We ran GFN1-xTB (tight binding) on moissanite-6H (SiC) and found that its unit-cell volume is 135.4 Å³ and its number of formula units Z is 6.
When AlPS4 (P222) is calculated with r2SCAN+D4, the unit-cell volume (Z = 2) is 306.6 Å³ and the volume per atom is 25.55 Å³.
When Al2Ge (P-3m1) is calculated with DFT-LDA, the unit-cell volume (3 atoms) is 55.59 Å³.
We ran EAM (force field) on TaMo7 (R-3m) and found that its unit-cell volume (hexagonal axes) is 380.6 Å³, its number of atoms in the cell is 24 and its volume per atom is 15.86 Å³.
When Cu2Ag7 (I4/mmm) is calculated with r2SCAN meta-GGA, the unit-cell volume is 287.8 Å³ and the number of atoms in the cell is 18.
We ran DFT (PBEsol) on NiLiZn5 (P4/mmm) and found that its unit-cell volume is 97.71 Å³ and its number of atoms in the cell is 7.
We ran r2SCAN+rVV10 on Th5As4Te (C2/m) and found that its unit-cell volume (Z = 2) is 554.4 Å³ and its volume per atom is 27.72 Å³.
We ran r2SCAN meta-GGA on NaGa2Bi2 (P63/mmc) and found that its unit-cell volume is 301.5 Å³ and its number of formula units Z is 2.
When LiBeSb (P63mc) is calculated with r2SCAN meta-GGA, the unit-cell volume (Z = 4) is 203.2 Å³ and the volume per atom is 16.93 Å³.
We ran MACE-MPA-0 (machine-learned potential) on InGaNAs (P3m1) and found that its unit-cell volume (Z = 1) is 78.09 Å³.
We ran DFT (PBEsol) on Ca4NSbBr2 (I-4m2) and found that its unit-cell volume (16 atoms) is 415.0 Å³.
We ran HSE06 hybrid DFT on Mg2Pd2Ga (Immm) and found that its unit-cell volume (Z = 2) is 174.7 Å³ and its volume per atom is 17.47 Å³.
When Na3Pd3RhO8 (C2/m) is calculated with r2SCAN meta-GGA, the unit-cell volume is 361.8 Å³ and the number of formula units Z is 2.
We ran r2SCAN meta-GGA on Cd2HgS3 (Cmc21) and found that its unit-cell volume (24 atoms) is 614.8 Å³.
We ran DFT (PBEsol) on NaFeHfTe4 (Cm) and found that its unit-cell volume is 372.6 Å³, its number of formula units Z is 2 and its volume per atom is 26.62 Å³.
We ran r2SCAN+rVV10 on K2PdSe2 (Immm) and found that its unit-cell volume is 264.5 Å³, its number of formula units Z is 2 and its volume per atom is 26.45 Å³.